## Mg₂IrCu₃ (R-3m, #166)
SevenNet-0 (machine-learned potential) results
volume: 15 Å³ per atom

## yttrium oxyfluoride (YOF) (Pnma, #62), Zr(Y) defect, optimal growth conditions for forming the defect
r2SCAN with HSE06 band edges results
remark: further charges may be stable
formation energy with Fermi level at valence band top (charge +1): -3.81 eV
formation energy with Fermi level at valence band top (charge 0): 1.51 eV

## Ni₆₇W₁₇Zr₁₆ glass (at.%)
DFT (r2SCAN) results
remark: a learned potential made the glass; some cells are partly ordered
harmonic heat capacity (500 K): 0.286 J/(g K)
harmonic heat capacity (600 K): 0.288 J/(g K)

## walstromite (BaCa₂Si₃O₉), Al(Si) defect, 2i site at (0.38, 0.4, 0.78)
r2SCAN with HSE06 band edges results
remark: further charges may be stable
transition level above valence band (0/-1): 1.68 eV
transition level below conduction band (0/-1): 4.83 eV

## RbCaAsO4 (Cmcm)
DFT (r2SCAN) results
distance to the next valence band: 0.07 eV

## TiAsPO₆F₂ (P3m1, #156)
HSE06+D3 results
remark: doubtful: the cell and its end members may not have kept one structure
energy of mixing from TiP2O6F2 and TiAs2O6F2 in the P-3m1 structure: 8.610 meV/atom

## In₂Ga₂AsSb₃ (Cm, #8), at 3 gigapascals
hybrid DFT (HSE06) results
computed smallest direct gap: 0.722 eV

## VZn5 (Cmmm)
DFT (r2SCAN) results
electrons per atom (filled shells, V 3d): 4.4
band centre from the Fermi level (filled shells, V 3d): -1.72 eV
electrons per atom (filled shells, Zn 3d): 10
band centre from the Fermi level (filled shells, Zn 3d): -7.91 eV